{"formula": "Lu2TiO5", "sg": "Pnma", "case": "at 600 K", "xc": "r²SCAN", "phonon thermal conductivity [W/m-K]": 3.7, "lattice contribution to thermal conductivity in the isotopically pure limit [W/m-K]": 3.7, "lattice thermal conductivity at a grain size of 100 nm [W/m-K]": 2.8, "thermal diffusivity due to phonons [mm²/s]": 1.2, "volumetric heat capacity at constant volume [MJ/(m³ K)]": 3.01, "specific-heat-weighted anharmonic phonon linewidth in percent of frequency": 5.0}
{"formula": "FeZr₆Cl₁₄", "sg": "Cmce", "case": "at 300 K", "xc": "r²SCAN+rVV10", "phonon thermal conductivity [W/m-K]": 1.5, "lattice contribution to thermal conductivity in the isotopically pure limit [W/m-K]": 1.5, "lattice thermal conductivity at a grain size of 100 nm [W/m-K]": 1.0, "thermal diffusivity due to phonons [mm²/s]": 1.0, "volumetric heat capacity at constant volume [MJ/(m³ K)]": 1.49, "specific-heat-weighted anharmonic phonon linewidth in percent of frequency": 1.8}
{"formula": "rhombohedral perovskite praseodymium orthoaluminate", "case": "at 300 K", "xc": "r²SCAN", "κ_ph ∥ a [W/m-K]": 7.3, "b-axis lattice thermal conductivity [W/m-K]": 7.3, "phonon thermal conductivity parallel to c [W/m-K]": 10}
{"formula": "Sr₃Ga₂As₄", "sg": "C2/c", "case": "at 600 K", "xc": "r²SCAN+rVV10", "phonon thermal conductivity [W/m-K]": 0.98, "lattice contribution to thermal conductivity in the isotopically pure limit [W/m-K]": 0.98, "lattice thermal conductivity at a grain size of 100 nm [W/m-K]": 0.83, "thermal diffusivity due to phonons [mm²/s]": 0.63, "volumetric heat capacity at constant volume [MJ/(m³ K)]": 1.54, "specific-heat-weighted anharmonic phonon linewidth in percent of frequency": 4.0}
{"formula": "MgZr₂O₅", "sg": "Cmcm", "case": "at 600 K", "xc": "r²SCAN", "κ_ph ∥ a [W/m-K]": 5.0, "b-axis lattice thermal conductivity [W/m-K]": 4.0, "phonon thermal conductivity parallel to c [W/m-K]": 4.8}
{"formula": "Ag₂BeSnTe₄", "sg": "I4̄2m", "case": "at 300 K", "xc": "r²SCAN+rVV10", "κ_ph ∥ a [W/m-K]": 2.2, "b-axis lattice thermal conductivity [W/m-K]": 2.2, "phonon thermal conductivity parallel to c [W/m-K]": 1.5}
{"formula": "La2CuS4", "sg": "P21/c", "case": "at 300 K", "xc": "r²SCAN", "phonon thermal conductivity [W/m-K]": 0.58, "lattice contribution to thermal conductivity in the isotopically pure limit [W/m-K]": 0.58, "lattice thermal conductivity at a grain size of 100 nm [W/m-K]": 0.53, "thermal diffusivity due to phonons [mm²/s]": 0.33, "volumetric heat capacity at constant volume [MJ/(m³ K)]": 1.73, "specific-heat-weighted anharmonic phonon linewidth in percent of frequency": 5.7}
{"formula": "Co₂TeO₆", "sg": "P4₂/mnm", "case": "at 600 K", "xc": "r²SCAN+U", "κ_ph ∥ a [W/m-K]": 14, "b-axis lattice thermal conductivity [W/m-K]": 14, "phonon thermal conductivity parallel to c [W/m-K]": 23}
{"formula": "GeAsSe", "sg": "C2/m", "case": "at 600 K", "xc": "r²SCAN+rVV10", "κ_ph ∥ a [W/m-K]": 0.71, "b-axis lattice thermal conductivity [W/m-K]": 6.9, "phonon thermal conductivity parallel to c [W/m-K]": 2.4}
{"formula": "GaCrMoO6", "sg": "P42nm", "case": "at 300 K", "xc": "r²SCAN+U", "phonon thermal conductivity [W/m-K]": 8.7, "lattice contribution to thermal conductivity in the isotopically pure limit [W/m-K]": 8.8, "lattice thermal conductivity at a grain size of 100 nm [W/m-K]": 5.8, "thermal diffusivity due to phonons [mm²/s]": 2.9, "volumetric heat capacity at constant volume [MJ/(m³ K)]": 2.94, "specific-heat-weighted anharmonic phonon linewidth in percent of frequency": 2.3}
{"formula": "ZnIrSbO₆", "sg": "P4₂nm", "case": "at 300 K", "xc": "r²SCAN", "κ_ph ∥ a [W/m-K]": 16, "b-axis lattice thermal conductivity [W/m-K]": 16, "phonon thermal conductivity parallel to c [W/m-K]": 20}
{"formula": "Li2B2O4(OH)4", "sg": "P21/c", "case": "at 300 K", "xc": "r²SCAN+rVV10", "b-axis lattice thermal conductivity [W/m-K]": 3.6, "phonon thermal conductivity parallel to c [W/m-K]": 3.5}
{"formula": "Cd₄ZnSe₅", "sg": "R3m", "case": "at 300 K", "xc": "r²SCAN+rVV10", "κ_ph ∥ a [W/m-K]": 4.1, "b-axis lattice thermal conductivity [W/m-K]": 4.1, "phonon thermal conductivity parallel to c [W/m-K]": 3.6}
{"formula": "Sr₂Cu₂US₅", "sg": "C2/m", "case": "at 300 K", "xc": "r²SCAN", "κ_ph ∥ a [W/m-K]": 1.4, "b-axis lattice thermal conductivity [W/m-K]": 2.8, "phonon thermal conductivity parallel to c [W/m-K]": 1.5}
{"formula": "β-niobium(V) oxynitride", "case": "at 300 K", "xc": "r²SCAN", "κ_ph ∥ a [W/m-K]": 19, "b-axis lattice thermal conductivity [W/m-K]": 20, "phonon thermal conductivity parallel to c [W/m-K]": 19}
{"formula": "AgNi₂VS₄", "sg": "P4̄2m", "case": "at 300 K", "xc": "r²SCAN", "phonon thermal conductivity [W/m-K]": 1.8, "lattice contribution to thermal conductivity in the isotopically pure limit [W/m-K]": 1.8, "lattice thermal conductivity at a grain size of 100 nm [W/m-K]": 1.2, "thermal diffusivity due to phonons [mm²/s]": 0.99, "volumetric heat capacity at constant volume [MJ/(m³ K)]": 1.77, "specific-heat-weighted anharmonic phonon linewidth in percent of frequency": 2.8}
{"formula": "AgFeS2", "sg": "I-42d", "case": "at 300 K", "xc": "r²SCAN", "phonon thermal conductivity [W/m-K]": 1.2, "lattice contribution to thermal conductivity in the isotopically pure limit [W/m-K]": 1.2, "lattice thermal conductivity at a grain size of 100 nm [W/m-K]": 0.83, "thermal diffusivity due to phonons [mm²/s]": 0.66, "volumetric heat capacity at constant volume [MJ/(m³ K)]": 1.82, "specific-heat-weighted anharmonic phonon linewidth in percent of frequency": 4.8}
{"formula": "Sn₃O₄ (tritin tetraoxide)", "sg": "P4₂/mbc", "case": "at 600 K", "xc": "r²SCAN", "κ_ph ∥ a [W/m-K]": 2.6, "b-axis lattice thermal conductivity [W/m-K]": 2.6, "phonon thermal conductivity parallel to c [W/m-K]": 5.1}
{"formula": "Mg₂Ga₂S₅", "sg": "P3̄m1", "case": "at 600 K", "xc": "r²SCAN+rVV10", "κ_ph ∥ a [W/m-K]": 6.5, "b-axis lattice thermal conductivity [W/m-K]": 6.5}
{"formula": "V₃S₄ (trivanadium tetrasulfide)", "sg": "P6₃/m", "case": "at 600 K", "xc": "r²SCAN", "phonon thermal conductivity [W/m-K]": 2.6, "lattice contribution to thermal conductivity in the isotopically pure limit [W/m-K]": 2.6, "lattice thermal conductivity at a grain size of 100 nm [W/m-K]": 2.1, "thermal diffusivity due to phonons [mm²/s]": 1.2, "volumetric heat capacity at constant volume [MJ/(m³ K)]": 2.18, "specific-heat-weighted anharmonic phonon linewidth in percent of frequency": 2.8}
{"formula": "grattarolaite (Fe3O3(PO4))", "sg": "R3m", "case": "at 600 K", "xc": "r²SCAN+U", "κ_ph ∥ a [W/m-K]": 2.1, "b-axis lattice thermal conductivity [W/m-K]": 2.1, "phonon thermal conductivity parallel to c [W/m-K]": 2.2}
{"formula": "NaAlP₂S₆", "sg": "Fdd2", "case": "at 300 K", "xc": "r²SCAN", "κ_ph ∥ a [W/m-K]": 1.2, "b-axis lattice thermal conductivity [W/m-K]": 2.0, "phonon thermal conductivity parallel to c [W/m-K]": 2.4}
{"formula": "MgZnO₂", "sg": "Pmc2₁", "case": "at 600 K", "xc": "r²SCAN", "phonon thermal conductivity [W/m-K]": 15, "lattice contribution to thermal conductivity in the isotopically pure limit [W/m-K]": 15, "lattice thermal conductivity at a grain size of 100 nm [W/m-K]": 9.4, "thermal diffusivity due to phonons [mm²/s]": 4.5, "volumetric heat capacity at constant volume [MJ/(m³ K)]": 3.26, "specific-heat-weighted anharmonic phonon linewidth in percent of frequency": 2.0}
{"formula": "LiNbO3-type zinc tin trioxide", "sg": "R3c", "case": "at 300 K", "xc": "r²SCAN", "κ_ph ∥ a [W/m-K]": 7.6, "b-axis lattice thermal conductivity [W/m-K]": 7.6, "phonon thermal conductivity parallel to c [W/m-K]": 8.8}
{"formula": "α-calcium zinc phosphate", "case": "at 300 K", "xc": "r²SCAN", "phonon thermal conductivity [W/m-K]": 2.2, "lattice contribution to thermal conductivity in the isotopically pure limit [W/m-K]": 2.2, "lattice thermal conductivity at a grain size of 100 nm [W/m-K]": 1.7, "thermal diffusivity due to phonons [mm²/s]": 0.99, "volumetric heat capacity at constant volume [MJ/(m³ K)]": 2.23, "specific-heat-weighted anharmonic phonon linewidth in percent of frequency": 3.5}
{"formula": "ZnGaAsS", "sg": "R3m", "case": "at 600 K", "xc": "r²SCAN", "κ_ph ∥ a [W/m-K]": 9.0, "b-axis lattice thermal conductivity [W/m-K]": 9.0, "phonon thermal conductivity parallel to c [W/m-K]": 8.8}
{"formula": "Cd₂TeSe", "sg": "P4̄m2", "case": "at 300 K", "xc": "r²SCAN+rVV10", "κ_ph ∥ a [W/m-K]": 3.6, "b-axis lattice thermal conductivity [W/m-K]": 3.6, "phonon thermal conductivity parallel to c [W/m-K]": 3.4}
{"formula": "CsTiBr3", "sg": "C2/m", "case": "at 300 K", "xc": "r²SCAN+U+rVV10", "κ_ph ∥ a [W/m-K]": 0.44, "b-axis lattice thermal conductivity [W/m-K]": 0.47, "phonon thermal conductivity parallel to c [W/m-K]": 1.6}
{"formula": "GdAlO3 perovskite", "sg": "Pnma", "case": "at 300 K", "xc": "r²SCAN", "phonon thermal conductivity [W/m-K]": 9.9, "lattice contribution to thermal conductivity in the isotopically pure limit [W/m-K]": 9.9, "lattice thermal conductivity at a grain size of 100 nm [W/m-K]": 5.7, "thermal diffusivity due to phonons [mm²/s]": 3.4, "volumetric heat capacity at constant volume [MJ/(m³ K)]": 2.94, "specific-heat-weighted anharmonic phonon linewidth in percent of frequency": 1.8}
{"formula": "Ba₃Bi₂FeO₉", "sg": "P3̄m1", "case": "at 300 K", "xc": "r²SCAN+U", "remark": "metallic, and in good metals electrons carry most of the heat; the lattice part leaves out scattering by electrons, so may be too high", "phonon thermal conductivity [W/m-K]": 2.3, "lattice contribution to thermal conductivity in the isotopically pure limit [W/m-K]": 2.3, "lattice thermal conductivity at a grain size of 100 nm [W/m-K]": 2.1, "thermal diffusivity due to phonons [mm²/s]": 0.95, "volumetric heat capacity at constant volume [MJ/(m³ K)]": 2.44, "specific-heat-weighted anharmonic phonon linewidth in percent of frequency": 5.5}
{"formula": "NiMnF₆", "sg": "R3̄", "case": "at 600 K", "xc": "r²SCAN+U", "phonon thermal conductivity [W/m-K]": 4.4, "lattice contribution to thermal conductivity in the isotopically pure limit [W/m-K]": 4.4, "lattice thermal conductivity at a grain size of 100 nm [W/m-K]": 3.7, "thermal diffusivity due to phonons [mm²/s]": 1.3, "volumetric heat capacity at constant volume [MJ/(m³ K)]": 3.39, "specific-heat-weighted anharmonic phonon linewidth in percent of frequency": 4.3}
{"formula": "TlCoPaS₃", "sg": "Cmcm", "case": "at 300 K", "xc": "r²SCAN", "remark": "metallic, and in good metals electrons carry most of the heat; the lattice part leaves out scattering by electrons, so may be too high", "phonon thermal conductivity [W/m-K]": 0.88, "lattice contribution to thermal conductivity in the isotopically pure limit [W/m-K]": 0.90, "lattice thermal conductivity at a grain size of 100 nm [W/m-K]": 0.80, "thermal diffusivity due to phonons [mm²/s]": 0.54, "volumetric heat capacity at constant volume [MJ/(m³ K)]": 1.65, "specific-heat-weighted anharmonic phonon linewidth in percent of frequency": 5.2}